Calculated properties

With PET-MAD-S 1.6 (machine-learned potential), we obtain for CsCl-type cesium bromide a cell volume V (2 atoms) of 80.87 Å³ and a volume per atom of 40.44 Å³.
With MACE-MPA-0 (machine-learned potential), we obtain for Hf2SiGeO8 (space group Immm) a volume of the unit cell of 256.1 Å³ and a number of formula units Z of 2.